Calculated properties

Task: estimate the r2SCAN+rVV10 result for CH3Br (Cmc21).
Answer: calculated E_g 5.0 eV

Q: What does DFT-r2SCAN give for Ca on Zr's site next to Ca on Zr's site in monoclinic ZrO2 (P21/c) (remark: the host may rearrange around Ca_Zr–Ca_Zr(-2))?
A: The metastable trap level E_t − E_v (2-/3-) is 1.56 eV.

Q: What does DFT-r2SCAN give for wurtzite GaP (P63mc) (remark: signs depend on the cell's orientation)?
A: The EO coefficient r33 is -1.89 pm/V, the EO coefficient r13 is 0.62 pm/V and the EO coefficient r51 is 0.57 pm/V.

Q: What does HSE12s give for cubic TiIrRhCu (No. 216)?
A: The mean atomic volume is 14 A^3/atom.

Q: What does rVV10 give for the P_S defect (next to 3 Mo) in trigonal TaMoSSe3 (No. 156) (1 of 6 replaced)?
A: The near-Fermi-level density of states (DOS, window half-width ≈ 0.4 eV) is 0.471 states/eV per atom.

Q: What does DFT-r2SCAN give for monoclinic Sr3O2(SO4) (No. 11)?
A: The mean atomic volume is 15 A^3/atom.

Q: What does r2SCAN+rVV10 with HSE06 band edges give for the V_Rb defect in orthorhombic Rb2Pt3S4 (No. 69) (in the growth limit that most favours this defect) (remark: further charges may be stable)?
A: The defect formation energy at mid-gap is 0.57 eV.

Task: estimate the r2SCAN with spin–orbit coupling result for tetragonal Cs2KSr2Cl7 (No. 139).
Answer: bandgap (r2SCAN, SOC included) 5.49 eV

Q: What does DFT-r2SCAN give for tetragonal Mg4Pt3Zn (No. 139)?
A: The hyperbolic window width is 0.00 eV and the average interband dielectric loss factor ε″ over the 800–2500 nm band is 52.

Q: What does DFT-r2SCAN give for amorphous Ge31As28Se41 (remark: a learned potential made the glass)?
A: The DC dielectric constant is 14.453.

Task: estimate the DFT-r2SCAN result for cubic lanthanum stannate (No. 227).
Answer: vibrational Helmholtz free energy at 50 K 60 meV atom⁻¹, vibrational Helmholtz free energy at 100 K 58 meV atom⁻¹, vibrational Helmholtz free energy at 200 K 48 meV atom⁻¹, vibrational Helmholtz free energy at 298 K 31 meV atom⁻¹, vibrational Helmholtz free energy at 600 K -62 meV atom⁻¹ and vibrational Helmholtz free energy at 1000 K -240 meV atom⁻¹

Task: estimate the DFT-r2SCAN result for A15 tantalum metal.
Answer: elastic tensor component C11 320 GPa, elastic tensor component C12 149 GPa and elastic tensor component C44 61.3 GPa

Task: estimate the r2SCAN+U result for tetragonal CoFeAlO4 (No. 76).
Answer: E above hull 20 meV atom⁻¹ and mass per unit volume 4.89 g/cm³

Q: What does DFT-PBEsol give for orthorhombic BaPdIn2 (No. 63)?
A: The mass per unit volume is 7.218 g/cm³, the average nearest-neighbor distance is 2.919 Å, the a is 4.567 Å, the unit-cell edge length b is 19.90 Å, the unit cell dimension c is 4.793 Å and the average distance from the In site to the atoms in its nearest-neighbour shell is 2.790 Å.

Q: What does DFT-r2SCAN give for monoclinic Ba2Ti4O9F2 (No. 12) (temperature: 300 K)?
A: The lattice thermal conductivity along the a axis within a single 100 nm grain is 2.1 W/mK, the grain-interior phonon thermal conductivity parallel to b at 100 nm grain size is 3.6 W/mK and the κ_L along c in a single 100 nm grain is 2.0 W/mK.

Q: What does GW (G₀W₀@r2SCAN) give for germanium?
A: The calculated direct gap E_g^dir is 0.77 eV, the spectral weight of the quasiparticle peak at the VBM is 0.76, the spectral weight of the quasiparticle peak at the CBM is 0.76, the calculated fundamental gap including spin–orbit effects is 0.68 eV and the calculated SOC-corrected minimum direct gap is 0.68 eV.

Task: estimate the DFT-r2SCAN result for Ba2Rh5Sn4 (Fmmm).
Answer: unscreened free-carrier plasma energy ħω_p 2.96 eV, lowest principal unscreened plasma frequency 1.78 eV, position of the lowest plasmon resonance 11.36 eV, LSPR quality factor −ε′/ε″ (λ = 633 nm) 0.04, solar absorptance of an opaque sample 46 % and light transmittance τ_v of a 10 nm layer 36 %

Task: estimate the DFT-r2SCAN result for orthorhombic Lu2FeB6 (No. 55).
Answer: ratio of absorption cross-section to particle volume for a small sphere suspended in water at wavelengths of 400 to 700 nm 12 μm²/μm³ and ratio of absorption cross-section to particle volume for a small sphere suspended in water at wavelengths of 700 to 1350 nm 3.6 μm²/μm³

Q: What does r2SCAN+rVV10 give for I4/m Zr5Te4(110) on a C2/c CaGa4O7(110) substrate (remark: this method failed a lab check: work of separation)?
A: The ideal work of separation is 1.51 J m-2.

Q: What does r2SCAN+rVV10 give for K2Sc6Te9 (P-62m)?
A: The modulus of rigidity is 20 GPa and the Young's modulus E is 50 GPa.

Q: What does HISS give for the (110) face of tetragonal TaMo2 (No. 123) (film 9.0 angstroms in thickness) (remark: doubtful)?
A: The near-Fermi-level density of states (DOS, window half-width ≈ 0.2 eV) is 0.530 states/eV per atom.

Task: estimate the DFT-r2SCAN result for tetragonal TaMnRu2 (No. 123).
Answer: B_0 241 GPa

Q: What does DFT-r2SCAN give for the (100) face of MnVO3-II (terminated by 2 O, with MnO beneath)?
A: The vacuum work function is 4.3 eV.

Task: estimate the DFT-PBEsol result for Cu2CdSiS2Te2 (C2) (-2% uniaxial strain along [001]).
Answer: softest optical mode frequency at q = 0 (negative if unstable) 49.24 cm-1